{"compound": "TlIBr", "space_group": "I4/mmm", "method": "r2SCAN shifted to the HSE06 gap + SOC", "static index of refraction (electronic only)": 2.42, "high-frequency relative permittivity": 5.84, "n(589 nm)": 2.74, "birefringence in the long-wavelength limit": 0.895, "double refraction for 589 nm light": 1.402, "energy at which direct absorption first reaches 1 per micrometre [eV]": 2.42}
{"compound": "(10-2) Ta3GdO9 surface", "space_group": "P21/m", "system": "2 O termination above 2 O and O", "method": "r2SCAN", "specific surface energy [J m-2]": 0.92}
{"compound": "cubic RbCl(100) on top of orthorhombic GeF2(011)", "method": "r2SCAN+rVV10", "work per unit area to separate the interface into two free surfaces [J m-2]": 0.312, "minimum distance across the interface d_min [Å]": 2.69, "interface dipole (ID) [eV]": -0.772}
{"compound": "rutile-type NiF2", "system": "at 600 K", "method": "r2SCAN+U", "upper cut-off frequency enclosing 50% of the integrated spectral thermal conductivity κ(ω) [1/cm]": 108, "upper cut-off frequency enclosing 90% of the integrated spectral thermal conductivity κ(ω) [1/cm]": 226}
{"compound": "In2Ca2S5", "space_group": "P-3m1", "system": "negative charge carriers (e⁻)", "method": "r2SCAN + SOC", "Seebeck coefficient S at room temperature and doping concentration 1e+18 cm⁻³ [μV/K]": -317, "Seebeck coefficient S at room temperature and doping concentration 1e+19 cm⁻³ [μV/K]": -141, "Seebeck coefficient S at room temperature and doping concentration 1e+20 cm⁻³ [μV/K]": -38}
{"compound": "PuKCs2Cl6", "space_group": "P21/c", "method": "r2SCAN+rVV10 shifted to the HSE06 gap", "static index of refraction (electronic only)": 1.58, "high-frequency relative permittivity": 2.51, "n(589 nm)": 1.60, "birefringence in the long-wavelength limit": 0.006, "double refraction for 589 nm light": 0.006, "Abbe number (ν_d)": 58}
{"compound": "Fe5Co2Ni5", "space_group": "C2/m", "method": "HSE06", "computed bandgap [eV]": 0.00}
{"compound": "Ta3W4Cr", "space_group": "P4/mmm", "method": "PBEsol", "volume per atom [A^3/atom]": 15.8}